First-principles data

According to r²SCAN+rVV10, Ga2TeS2 (space group Cc, monoclinic) has an inverse volume compressibility of 31.2 GPa.
According to r²SCAN+rVV10, SrCaAg2Bi2 (space group P3m1) has an inverse volume compressibility of 42.9 GPa.
According to r²SCAN+U, GeWO4 (space group C2/c) has an inverse volume compressibility of 65.7 GPa.
At the r²SCAN level, Zr2Sc2O7 (space group C2/m, monoclinic) shows an inverse volume compressibility of 103 GPa.
At the r²SCAN level, ReHo3B7 (space group Cmcm, orthorhombic) shows an inverse volume compressibility of 173 GPa.
According to r²SCAN+rVV10, VPdSe4 (space group Cm, monoclinic) has an inverse volume compressibility of 31.5 GPa.
At the r²SCAN level, AlNb6Ti8 (space group R-3, rhombohedral) shows an inverse volume compressibility of 123 GPa.
At the r²SCAN+rVV10 level, ZnInGaTe4 (space group I-4) shows an inverse volume compressibility of 35.0 GPa.
According to r²SCAN+rVV10, GaHg2CuTe4 (space group I-4, tetragonal) has an inverse volume compressibility of 49.7 GPa.
At the r²SCAN level, AlZn2Ir2NiTi3 (space group Amm2, orthorhombic) shows an inverse volume compressibility of 176 GPa.
At the r²SCAN level, Ga2AsS4 (space group P4/nnc) shows an inverse volume compressibility of 28.7 GPa.